First-principles data

| Formula | Symmetry | Functional | Remark | Result |
|---|---|---|---|---|
| Pm-3m HoHg(100) on Fm-3m CaO(100) | - | r2SCAN+rVV10 with HSE06 band edges | this method failed a lab check: a barrier's change between two metals on one substrate; 4f levels left out | electron Schottky barrier 0.378 eV; hole Schottky barrier 4.93 eV |
| intermetallic TaRhAu2 | P4/mmm, no. 123 | TM | - | average DOS within approximately ±0.2 eV of the Fermi level 1.186 states/eV per atom; average band velocity magnitude at EF 2.552 10⁵ m/s |
| manganese scandium oxide (Mn2ScO4) | Imma, no. 74 | r2SCAN+U | - | computed minimum vertical gap between the valence and conduction bands 1.04 eV |
| KMgCoCl5 | C2/c | r2SCAN+U+rVV10 | - | net magnetic moment μ 0.0 μB per atom |
| silver scandium plutonium sulfide (AgScPuS4) | Imma, no. 74 | r2SCAN shifted to the HSE06 gap | - | static refractive index n(0) 2.69; ε∞ 7.24; real refractive index (589 nm) 3.30; birefringence in the long-wavelength limit 0.203; birefringence value (Δn) at λ = 589 nm 0.748; direct-transition absorption onset at α = 1 × 10⁴ cm⁻¹ 1.59 eV |
| silver platinum oxide (AgPtO3) | Fd-3m, no. 227 | r²SCAN | - | d ln M/d ln V -0.01; bulk modulus (K) 147 GPa |
| hexagonal TiZnO3 | - | r²SCAN | - | cell volume per atom 10 Å3/atom |
| strontium palladium oxide (SrPd3O6) | Cmmm, no. 65 | r²SCAN | - | 4d-projected electron count per Pd site in the occupied bands 8.1; centre of gravity of the occupied Pd 4d states with respect to the Fermi energy -3.68 eV; 2p-projected electron count per O site in the occupied bands 4.9; centre of gravity of the occupied O 2p states with respect to the Fermi energy -3.73 eV |